With HSE06+D3, we obtain for CdInAlTe4 (space group I-4) a total spin moment of 0.00 μB per formula unit.
Calculations on ScCoNi2 (space group P6_3/mmc) with r2SCAN yield a net moment of 1.75 μB/formula unit.